Calculated properties

Formula	Symmetry	Method	Result
laitakarite (Bi4Se3)	-	PET-OMat-S+D3(BJ) (machine-learned potential)	volume of the unit cell (hexagonal axes) 627.0 Å³; number of atoms in the cell 21
WTiAl10	P312	DFT (PBEsol)	volume of the unit cell (Z = 1) 186.9 Å³
triclinic Li2NiTi4O4(PO4)4	P-1	r²SCAN+U	volume of the unit cell (Z = 1) 341.9 Å³
layered LiCoO2	R-3m	r²SCAN+U	volume of the unit cell (hexagonal axes) 95.52 Å³; number of formula units Z 3; volume per atom 7.960 Å³
hexagonal YNi2B	P6222	r2SCAN meta-GGA	volume of the unit cell (12 atoms) 160.7 Å³
cubic Cd3HgS4	P-43m	HSE06 hybrid DFT	volume of the unit cell 204.8 Å³; number of formula units Z 1
In3GaO6	R3	r2SCAN meta-GGA	volume of the unit cell (hexagonal axes, 30 atoms) 358.8 Å³
LaLuSe3	Pnma	r2SCAN meta-GGA	volume of the unit cell 550.1 Å³; number of formula units Z 4
SrAg2As2	I4/mmm	PET-OMAD-S (machine-learned potential)	volume of the unit cell (Z = 2) 215.4 Å³
monoclinic Sn3Ge4	C2/m	MACE-MPA-0 (machine-learned potential)	volume of the unit cell 784.6 Å³; number of atoms in the cell 28
SiO2	Pna21	Vashishta (force field)	volume of the unit cell (Z = 4) 169.2 Å³; volume per atom 14.10 Å³
monoclinic ZnMoO4	C2/c	r²SCAN+rVV10	volume of the unit cell (24 atoms) 280.3 Å³
rhombohedral Zr3TaS8	R-3m	r²SCAN+D3(BJ)-ATM	volume of the unit cell (hexagonal axes) 803.4 Å³; number of atoms in the cell 36
rhombohedral LiTeCl2	R-3m	r²SCAN+D4	volume of the unit cell (hexagonal axes) 596.2 Å³; number of formula units Z 6; volume per atom 24.84 Å³
monoclinic Hf4AuCuAl6	C2/m	DFT (PBE)	volume of the unit cell 409.8 Å³; number of formula units Z 2; volume per atom 17.08 Å³
La2Ag5Cl12	P-1	r²SCAN+rVV10	volume of the unit cell (Z = 1) 461.5 Å³
tetragonal Ba2FeSbO6	P4/mmm	HSE06 hybrid DFT	volume of the unit cell 132.9 Å³; number of atoms in the cell 10; volume per atom 13.29 Å³
alpha-BiB3O6	C2	r2SCAN meta-GGA	volume of the unit cell 227.4 Å³; number of atoms in the cell 20
tetragonal LaNiCuSn2	P4/nmm	r2SCAN meta-GGA	volume of the unit cell 208.1 Å³; number of formula units Z 2
orthorhombic La2CuNiRu2Ge4	C222	BEEF-vdW	volume of the unit cell (20 atoms) 375.2 Å³
TiVS4	C2/m	r²SCAN+rVV10	volume of the unit cell 220.9 Å³; number of atoms in the cell 12; volume per atom 18.41 Å³
tetragonal MoCo4Al5	P4/mmm	PET-OMat-S (machine-learned potential)	volume of the unit cell 123.2 Å³; number of formula units Z 1
orthorhombic WCoRu	Imm2	DFT (PBEsol)	volume of the unit cell (6 atoms) 78.89 Å³
KBiZr2O6	R3	PET-MAD-S 1.6 (machine-learned potential)	volume of the unit cell (hexagonal axes) 430.2 Å³; number of atoms in the cell 30
CsRbPb2I6	Pmn21	DFT (PBEsol)	volume of the unit cell 855.9 Å³; number of formula units Z 2
tetragonal CrGa4Ge	P4/mmm	r2SCAN meta-GGA	volume of the unit cell (6 atoms) 113.4 Å³
tetragonal Zr2Si	I4/mcm	r2SCAN meta-GGA	volume of the unit cell 232.8 Å³; number of formula units Z 4; volume per atom 19.40 Å³
LiLu2CuSe4	R-3m	r2SCAN meta-GGA	volume of the unit cell (hexagonal axes, Z = 6) 1069 Å³
δ′-NbN	P63/mmc	r2SCAN meta-GGA	volume of the unit cell (4 atoms) 43.21 Å³; volume per atom 10.80 Å³
triclinic InGaSe2	P-1	DFT (PBEsol)	volume of the unit cell 205.6 Å³; number of formula units Z 2
tetragonal AlBSb2	I-42d	HSE06 hybrid DFT	volume of the unit cell 787.9 Å³; number of atoms in the cell 32
orthorhombic Zr4Ta5Os2Al	Amm2	r2SCAN meta-GGA	volume of the unit cell 456.0 Å³; number of formula units Z 2; volume per atom 19.00 Å³